At the r²SCAN+U level, MgCoTeO6 (P312) shows an energy offset ΔE to the next same-spin valence band of 0.09 eV.